With r²SCAN, we obtain for CuIrZr2 (Fm-3m) a volume-normalized absorption cross section of a small nanosphere in water (400–700 nm) of 20 μm²/μm³ and a volume-normalized absorption cross section of a small nanosphere in water (700–1350 nm) of 5.2 μm²/μm³.
With r2SCAN+rVV10, we obtain for ZrY2Sb3 (I4/mmm) a volume-normalized absorption cross section of a small nanosphere in water (400–700 nm) of 13 μm²/μm³ and a volume-normalized absorption cross section of a small nanosphere in water (700–1350 nm) of 7.9 μm²/μm³.